Calculated properties

We ran r²SCAN on Fe2PtGa in P4/mmm and found that its unscreened plasma frequency is 5.10 eV, its root-mean-square Fermi velocity is 4.96 ×10⁵ m/s, its bulk resistivity × electron mean free path is 10.7 ×10⁻¹⁶ Ω m², its ωp,min is 3.98 eV, its max. plasma freq. is 5.57 eV and its ρ × λ (best axis) is 9.40 ×10⁻¹⁶ Ω m².

We ran r²SCAN on a (1 0 3)-oriented Ag₂TaSbO₆ surface in Imm2, no. 44 (remark: may be polar) and found that its surface energy γ is 1.0 J m-2.

When TaNbMoRh in P4mm, no. 99 is calculated with r²SCAN, the EFG Vzz (Rh) is -8.12 ×10²¹ V/m² and the electric field gradient asymmetry η at the rhodium nucleus is 0.00.

We ran r2SCAN+rVV10 on InGaAs₂(001) [zincblende (100)] grown on CdGeAs₂(100), fit 4 and found that its smallest atom-to-atom distance between the two slabs is 2.40 Å.